Calculations on LaCoIn5 (P4/mmm) with r²SCAN yield a volume of the unit cell (Z = 1) of 164.9 Å³.